Simulation summary

| Crystal | Space group | Case | Functional | Remark | Result |
|---|---|---|---|---|---|
| Pb3MgS4 | R-3m | - | GGA-PBEsol | - | bulk modulus 64 GPa |
| YSc3O6 | R-3 | - | HSE06+BSE | - | binding energy of the lowest direct exciton 0.708 eV; energy of the lowest bright exciton 5.233 eV; onset of strong absorption (10 per μm) 5.113 eV; reflectance at 589 nm 12.52 %; refractive index at 589 nm 2.095 |
| FeNiPt6 | P4/mmm | - | r2SCAN meta-GGA | - | net magnetic moment 0.77 μB per atom |
| Rb8Ga5H15 | Fd-3 | - | r2SCAN meta-GGA | - | electrons per atom (filled shells, H 1s) 1.3; band centre from the valence band top (filled shells, H 1s) -2.55 eV |
| Ag5(BF4)2F4 | P-1 | - | HSE06 hybrid DFT | - | calculated band gap 2.20 eV |
| Sn2Cr3Te8 | C2/m | - | HSE06 hybrid DFT | - | net magnetic moment 0.68 μB per atom |
| GaAl2N3 | Cm | Mg at the Al position, site 2a at 0.39 0 0.28 | r2SCAN with HSE06 band edges | further charges may be stable | transition level above valence band (0/-1) 0.85 eV; transition level below conduction band (0/-1) 3.83 eV |
| Sc3HfC2Sb2 | P3m1 | Zr at the Sc position (site 2 of 3), 1 in 12 | r2SCAN+SOC | doubtful: it includes the strain energy of another functional's geometry | substitution energy -0.04 eV |
| Rh2FeAl | P4/mmm | - | r2SCAN meta-GGA | - | calculated band gap 0.00 eV |
| hexagonal NbB2 | - | - | HSE06+D3 | - | volume 8.8 Å³ per atom |
| Mg2AlGe | P21/m | - | r2SCAN meta-GGA | - | absorption of a small sphere in water (400 to 700 nm) 7.6 μm²/μm³; absorption of a small sphere in water (700 to 1350 nm) 3.4 μm²/μm³ |
| In2Al2NAs3 | Amm2 | +4.5% shear strain between [100] and [001] | r2SCAN meta-GGA | - | energy relative to the unstrained cell 5.735 meV/atom; shear stress 1.895 GPa |